Q: What does r²SCAN with spin–orbit coupling give for valence-band holes in F₁₄Sr₄Zn₃ (space group P-62m) (remark: The holes are so heavy that they may hop rather than move in bands, which the calculation assumes)?
A: The peak τ-scaled power factor σS²/τ at 300 K is 8.4 ×10¹⁰ W/(m K² s), the peak τ-scaled power factor σS²/τ at 600 K is 10 ×10¹⁰ W/(m K² s) and the peak τ-scaled power factor σS²/τ at 900 K is 10 ×10¹⁰ W/(m K² s).